Calculated properties

Task: estimate the r2SCAN+U result for CrZrSbO<sub>6</sub> (P4<sub>2</sub>nm).
Answer: m<sub>e</sub>* in the ab plane 1.8 m₀ and m<sub>e</sub>*[001] 4.5 m₀